First-principles data

## BaFe2ZrO6 [R3]
SevenNet-0 (machine-learned potential) results
cell volume V (hexagonal axes, 30 atoms): 387.8 Å³
volume per atom: 12.93 Å³

## HfZrTi2N4 [I-4m2]
PET-MAD-S 1.6 (machine-learned potential) results
unit cell volume: 173.0 Å³
number of atoms in the cell: 16
volume per atom: 10.81 Å³

## defect chalcopyrite MnGa2S4
HSE06 results
volume of the unit cell (Z = 2): 312.1 Å³

## AgAl3 [P-6m2]
PET-OMAD-S (machine-learned potential) results
unit cell volume: 64.98 Å³
number of atoms in the cell: 4

## ScIn3GaN5 [R3m]
SOGGA results
unit cell volume (hexagonal axes): 429.3 Å³
number of formula units Z: 3

## AlBP2 [P3m1]
PBE results
cell volume V: 64.49 Å³
number of formula units Z: 1

## IrRhAl4 [C2/m]
MACE-MPA-0 (machine-learned potential) results
volume of the unit cell (Z = 2): 170.5 Å³
volume per atom: 14.21 Å³

## Zn4SeS3 [P-43m]
SevenNet-0+D3(BJ) (machine-learned potential) results
unit-cell volume: 162.1 Å³
number of formula units Z: 1

## BiF3 [P63/m]
r2SCAN results
unit cell volume (8 atoms): 121.0 Å³

## Hf3SSeTe4 [P3m1]
rVV10 results
unit cell volume: 260.4 Å³
number of atoms in the cell: 9

## Sc2HfAu2 [P-3m1]
BLYP results
cell volume: 114.8 Å³
number of formula units Z: 1
volume per atom: 22.95 Å³

## FeNiAl2 [P4/mmm]
HSE12s results
cell volume (Z = 1): 45.69 Å³
volume per atom: 11.42 Å³

## Zr2Zn3Al3 [Pmmm]
r2SCAN results
unit cell volume: 132.8 Å³
number of atoms in the cell: 8
volume per atom: 16.60 Å³

## CO2 [Pnma]
rev-vdW-DF2 results
unit-cell volume: 176.0 Å³
number of atoms in the cell: 12
volume per atom: 14.66 Å³

## WN [Pm-3m]
HSE06 results
cell volume: 68.13 Å³
number of formula units Z: 3

## MgRh2IrSnGe [Pnma]
r2SCAN results
unit cell volume (24 atoms): 394.6 Å³
volume per atom: 16.44 Å³

## SnSi2Ge3 [C222]
GFN1-xTB (tight binding) results
volume of the conventional unit cell: 586.4 Å³
number of atoms in the cell: 24
volume per atom: 24.43 Å³

## Rh2PtAl4 [P4/mmm]
PBE results
volume of the unit cell: 107.2 Å³
number of atoms in the cell: 7

## PbHfO3 [I4cm]
r2SCAN results
conventional cell volume (20 atoms): 282.4 Å³

## Nb2FeIr [P4/mmm]
MACE-MPA-0 (machine-learned potential) results
cell volume: 62.05 Å³
number of atoms in the cell: 4

## fluorite-type PtAl2 [Fm-3m]
SevenNet-l3i5 (machine-learned potential) results
unit cell volume (Z = 4): 210.2 Å³

## Pb3Sn2HgS6 [C2/m]
PBEsol results
unit cell volume (Z = 2): 581.4 Å³

## Ac2GeBr2 [P-3m1]
r²SCAN+rVV10 results
cell volume: 180.6 Å³
number of atoms in the cell: 5
volume per atom: 36.11 Å³

## CuAsTe [Pnma]
r²SCAN+rVV10 results
volume of the conventional unit cell: 291.8 Å³
number of formula units Z: 4

## ZrS2 [Fd-3m]
GFN1-xTB (tight binding) results
cell volume (Z = 16): 1184 Å³
volume per atom: 24.66 Å³

## SrCo2Al3 [P6/mmm]
r2SCAN results
unit cell volume: 100.9 Å³
number of atoms in the cell: 6

## Zr2TaSe4Te2 [C2/m]
BEEF-vdW results
cell volume: 509.9 Å³
number of formula units Z: 2
volume per atom: 28.33 Å³

## Co3Tc [Pm-3m]
WC results
unit cell volume (4 atoms): 43.89 Å³

## NbN [I41md]
PBE results
unit cell volume: 87.50 Å³
number of atoms in the cell: 8

## Pb3MoO6 [P-1]
r2SCAN results
unit cell volume: 364.6 Å³
number of atoms in the cell: 20

## FeNi2Co9N3 [P-3m1]
r2SCAN results
conventional cell volume (15 atoms): 152.8 Å³

## MoAl5 [P6322]
rSCAN results
volume of the unit cell (Z = 2): 181.4 Å³
volume per atom: 15.11 Å³